La2Pd5Zn5 (space group Pmmm)
functional: r2SCAN
Re ε_r at 633 nm wavelength: -6.0
imaginary part of the dielectric constant at a wavelength of 633 nm: 10

CsRbCd2Bi2 (space group P4mm)
functional: MACE-MPA-0 (machine-learned potential)
K_0: 15 GPa

Cu2BeSiTe4 (space group I-42m), Ni on Cu's site, in the growth that favours it most
functional: r2SCAN+rVV10 with HSE06 band edges
defect formation energy with E_F halfway between the VBM and CBM: 1.35 eV

calcium metatantalate (space group R3)
functional: r2SCAN
E_f: -3.22 eV atom⁻¹

yttrium niobate (space group P2/c), -1.2% strain applied along the [100] axis
functional: PBEsol
remark: without LO-TO splitting
highest Γ-point phonon frequency: 798 cm^-1
measured: unstrained YNbO4 (M fergusonite (monoclinic), C2/c): highest zone-centre phonon = 815 cm⁻¹ (powder, Raman-active modes only, Raman spectroscopy)

amorphous Sc2O3, interstitial Cl (Cl_{i}), averaged over sites, E_F = E_VBM, relative to Cl2 molecules
functional: HSE06
remark: this method failed its lab check; a learned potential made the glass
defect formation energy (q = +1): -0.22 eV
defect formation energy (q = 0): 1.91 eV
defect formation energy (q = -1): 3.09 eV

BaVO2(AsO4) (space group P21/c), temperature: 600 K
functional: r2SCAN
a-axis phonon thermal conductivity κ_ph: 0.78 W m⁻¹ K⁻¹
b-axis lattice thermal conductivity: 1.2 W m⁻¹ K⁻¹
phonon thermal conductivity parallel to c: 1.3 W m⁻¹ K⁻¹

Cd4ZnSe5 (space group R3m), Cd interstitial (Cd_{i})
functional: HSE06
remark: further charges may be stable
(2+/+) thermodynamic transition level above the valence band edge: 1.51 eV
(2+/+) thermodynamic transition level below the conduction band edge: 0.06 eV
(+/0) thermodynamic transition level above the valence band edge: 1.55 eV
(+/0) thermodynamic transition level below the conduction band edge: 0.02 eV

Eu2Au2Sn5 (space group P21/m)
functional: r2SCAN
E_f: -0.54 eV atom⁻¹

Sc2PtPdGa2 (space group P-6m2)
functional: PBEsol
K_0: 127 GPa

TlHoTe2 (space group R-3m)
functional: r2SCAN+rVV10
remark: 4f levels left out
energy above the convex hull: 0.0 meV atom⁻¹
mass per unit volume: 7.70 g/cc
formation energy with SOC: -1.189 eV atom⁻¹
measured: density = 7.48 g/cm³ (α-NaFeO2 type, X-ray density)

ScPt3Al2 (space group P63/mmc)
functional: r2SCAN
wavelength at the reflectance minimum: 510 nm
reflectivity at the dip: 38 %

γ-copper(I) bromide(110) surface (space group F-43m)
functional: r2SCAN+rVV10
surface ionization potential (IP): 5.22 eV

Cd4BeTe5 (space group I-4)
functional: r2SCAN with independent particles and G0W0's gap, where absorption reaches 1 per μm
absorption onset (α = 1 μm⁻¹): 2.26 eV

Sr2CuAu4Ga3 (space group P-4m2)
functional: r2SCAN
bulk resistivity times mean free path along the axis where the product is largest: 21.5 ×10⁻¹⁶ Ω m²

hexagonal Ti3AlC2(0001)/cubic ScS(100) interface
functional: r2SCAN+rVV10
W_sep: 2.52 J/m²
shortest interfacial contact distance: 2.55 Å
contact potential across the interface: 2.07 eV

BaAu2GeSe2S2 (space group C2)
functional: r2SCAN+rVV10 and r2SCAN
dominant Raman mode frequency: 235 cm^-1
percentage contribution of the strongest mode to the total integrated Raman intensity: 32
scattering efficiency of the most intense Raman band: 4700 ×10⁻⁹ per cm per sr
differential Raman cross section per unit volume summed over all lines: 15000 ×10⁻⁹ per cm per sr
average electronic contribution to the dielectric constant: 6.81

Ba4OBr6 (space group P63mc)
functional: r2SCAN and r2SCAN+rVV10
remark: signs depend on the cell's orientation
13 component of the linear electro-optic tensor r: -0.65 pm/V
51 component of the linear electro-optic tensor r: -0.49 pm/V
33 component of the linear electro-optic tensor r: 0.00 pm/V

MgCoRh2 (space group P4/mmm)
functional: r2SCAN
plasma frequency: 4.81 eV
√⟨v_F²⟩: 4.66 ×10⁵ m/s
product of electrical resistivity ρ and carrier mean free path λ: 13.3 ×10⁻¹⁶ Ω m²
minimum plasma frequency: 4.11 eV
maximum plasma energy ħω_p: 5.13 eV
ρ_0λ along the best axis: 11.4 ×10⁻¹⁶ Ω m²

C8H11N3O6S (space group P-1)
functional: r2SCAN+rVV10
calculated lowest direct bandgap: 3.38 eV

MgZn3Se3Te (space group P3m1), +1% biaxial strain in the (11-20) plane
functional: HSE06
calculated bandgap energy: 1.40 eV

SrNiTeO6 (space group P312)
functional: HSE06
calculated bandgap energy: 3.25 eV

LaMgAuGe2 (space group I-4m2)
functional: r2SCAN
zz component of the La electric-field-gradient tensor in its principal axis system: 3.86 ×10²¹ V/m²
lanthanum electric field gradient (EFG) asymmetry parameter: 0.00
magnitude of the La quadrupole coupling constant: 19.2 MHz
highest La NQR frequency: 4.12 MHz
zz component of the Mg electric-field-gradient tensor in its principal axis system: -0.82 ×10²¹ V/m²
magnesium electric field gradient (EFG) asymmetry parameter: 0.00

Cu6TiWS8 (space group F-43m)
functional: HSE06 with spin-orbit coupling
calculated bandgap energy: 2.06 eV